Calculated properties

HSE06 hybrid DFT predicts that Zn2SiSe4 (space group No. 121) has a magnetic moment of 0.00 μB/formula unit. HSE06 hybrid DFT gives ZnSnO2 (space group P21/c) a net moment per formula unit of 0.00 μB. r²SCAN+rVV10 gives Na2AgGdBr6 (space group No. 14) (remark: the magnetic order is undecided) a total magnetic moment per formula unit of 7.0 μB. TM predicts that SrNiO3 (space group Pm-3m) (remark: doubtful) has a magnetic moment of 0.99 μB/formula unit. r2SCAN meta-GGA predicts that GeAs2 (space group Pnnm) has a total magnetic moment of 0.00 μB per formula unit. r²SCAN+rVV10 gives Sr3NiO4 (space group Pnma) a magnetic moment per formula unit of 0.00 μB. rev-vdW-DF2 predicts that BaCu2P2 (space group I4/mmm) has a magnetic moment per formula unit of 0.00 μB. PBEsol+SOC predicts that Cs2RhF6 (space group P-3m1) (remark: another spin order may be lower) has a magnetic moment per formula unit of 0.84 μB. r2SCAN meta-GGA predicts that FePd2Al3 (space group No. 164) (remark: not the ground state) has a magnetic moment of 1.77 μB per formula unit. GGA-PBE predicts that NpB3 (space group R-3m) has a magnetic moment of 0.00 μB/formula unit. r2SCAN meta-GGA predicts that Mo3GaC2 (space group No. 166) has a net magnetic moment of 0.00 μB/formula unit. r²SCAN+rVV10 gives KAuCdPo2 (space group No. 119) a net moment per formula unit of 0.00 μB. r2SCAN meta-GGA gives Li2Mg3PuO6 (space group No. 12) a net magnetic moment of 4.00 μB/formula unit. r2SCAN meta-GGA predicts that Ti4CoAg (space group P4/mmm) (remark: the magnetic order is undecided) has a total spin moment per formula unit of 0.52 μB. r2SCAN meta-GGA predicts that wurtzite aluminum nitride has a net magnetic moment of 0.00 μB/formula unit. r²SCAN+U gives BaCoF4 (space group No. 9) a net magnetic moment per f.u. of 0.00 μB.